DFT results

- RbTlZnF6 in P312: DFT-r2SCAN VB1–VB2 splitting 0.00 eV
- body-centered orthorhombic BeH2: DFT-r2SCAN VB1–VB2 splitting 0.02 eV
- C7H6FNO4 in C2/c: r2SCAN+rVV10 VB1–VB2 splitting 0.00 eV
- Tl5Se2Cl in P4/ncc: r2SCAN+rVV10 VB1–VB2 splitting 0.45 eV
- Sc2SnS4 in Cmcm: DFT-r2SCAN VB1–VB2 splitting 0.21 eV
- LiRaYS3 in Cmcm: DFT-r2SCAN VB1–VB2 splitting 0.00 eV